Computed values

## elpasolite Cs2KFeF6
r2SCAN+U results
ΔE_hull: 0.0 meV per atom
mass density: 4.26 g/cm^3

## Na2SrPaS4 (I-4m2)
r2SCAN+rVV10 results
ΔE_hull: 43 meV per atom
atomisation energy per atom: 4.81 eV per atom
mass density: 4.21 g/cm^3
energy of formation including the spin-orbit interaction: -1.868 eV per atom

## La3CmO4Cl4 (Pmm2)
DFT-r2SCAN results
ΔE_hull: 4 meV per atom
atomisation energy per atom: 6.12 eV per atom
mass density: 6.25 g/cm^3
net magnetic moment: 0.00 μB per formula unit
energy of formation including the spin-orbit interaction: -3.440 eV per atom

## MgHF (Pmn2_1)
DFT-r2SCAN results
ΔE_hull: 20 meV per atom
atomisation energy per atom: 3.67 eV per atom
mass density: 2.33 g/cm^3

## K2Cu2PdBr6 (C2/m)
r2SCAN+rVV10 results
ΔE_hull: 34 meV per atom
atomisation energy per atom: 3.07 eV per atom
mass density: 4.37 g/cm^3

## C9H14N2O6 (P21)
r2SCAN+rVV10 results
ΔE_hull: 175 meV per atom
atomisation energy per atom: 4.65 eV per atom
mass density: 1.57 g/cm^3

## K3CrPu2S6 (C2/m)
DFT-r2SCAN results
ΔE_hull: 55 meV per atom
atomisation energy per atom: 4.22 eV per atom
mass density: 4.68 g/cm^3
energy of formation including the spin-orbit interaction: -1.683 eV per atom

## CsTiVBr6 (C2)
r2SCAN+U+rVV10 results
ΔE_hull: 57 meV per atom
mass density: 3.69 g/cm^3